Computed values

ScTi10As12 (No. 156) by DFT-r2SCAN → volume of the conventional unit cell (Z = 1) 412.8 Å³
beta-Ca3N2 by PET-OMAD-S (machine-learned potential) → unit cell volume (hexagonal axes) 531.0 Å³, number of atoms in the cell 30, volume per atom 17.70 Å³
La3AlC (Pm-3m) by OFR2 → unit-cell volume 137.7 Å³, number of formula units Z 1, volume per atom 27.55 Å³
tetragonal SiS2 (I-42d) by DFT-PBE → volume of the conventional unit cell 278.3 Å³, number of formula units Z 4
Ni3GaAlGe (P-6m2) by DFT-PBEsol → cell volume (6 atoms) 82.14 Å³
Cd2GeSi3As4 (No. 1) by DFT-r2SCAN → cell volume 234.2 Å³, number of formula units Z 1
InAl3As4 (No. 25) by HISS → unit cell volume 190.6 Å³, number of formula units Z 1
MoVS3Se (Pm) by r²SCAN+D3(BJ)-ATM → volume of the conventional unit cell (Z = 2) 221.2 Å³
NaAlTe2 (No. 115) by PET-MAD-S 1.6 (machine-learned potential) → unit cell volume 136.3 Å³, number of atoms in the cell 4
W3GeSi5 (No. 44) by PET-MAD-S 1.6 (machine-learned potential) → cell volume V (18 atoms) 245.0 Å³, volume per atom 13.61 Å³
Na2B2Se7 (No. 15) by DFT-r2SCAN → cell volume 1057 Å³, number of atoms in the cell 44, volume per atom 24.02 Å³
Sc2PtS (No. 63) by DFT-r2SCAN → unit cell volume (Z = 4) 295.5 Å³, volume per atom 18.47 Å³